First-principles data

Within r2SCAN, D022 zirconium trialuminide is found to have a lightness (L*) of 76, an a* value of -4, a CIELAB yellow-blue coordinate b* of -3 and a chroma C* of 5.
Within r2SCAN+rVV10, Sr$_6$IrCu [C2/m] is found to have a lightness (L*) of 79, an a* value of 0.00, a CIELAB yellow-blue coordinate b* of 10 and a chroma C* of 10.
Within r2SCAN, Sr$_2$Pd$_3$SnAs$_4$ [P-4m2] is found to have a lightness (L*) of 70, an a* value of 5, a CIELAB yellow-blue coordinate b* of 2 and a chroma C* of 5.
Within r2SCAN, La$_2$YSn [P4/mmm] is found to have a lightness (L*) of 81, an a* value of -3, a CIELAB yellow-blue coordinate b* of 12 and a chroma C* of 12.
Ti$_6$NiC$_4$ [Cmcm] was studied in r2SCAN, where its lightness (L*) equals 73, its a* value equals -1, its CIELAB yellow-blue coordinate b* equals -2 and its chroma C* equals 2.
CoCu$_2$Al$_3$ [P4/mmm] was studied in r2SCAN, where its lightness (L*) equals 81, its a* value equals 2, its CIELAB yellow-blue coordinate b* equals 0.00 and its chroma C* equals 2.
Hf$_4$NbIr$_3$ [I4/mmm] was studied in r2SCAN, where its lightness (L*) equals 81, its a* value equals -1, its CIELAB yellow-blue coordinate b* equals 2 and its chroma C* equals 3.
Within r2SCAN, Y$_5$RuPd$_2$ [Pbam] is found to have a lightness (L*) of 74, an a* value of 3, a CIELAB yellow-blue coordinate b* of 0.00 and a chroma C* of 3.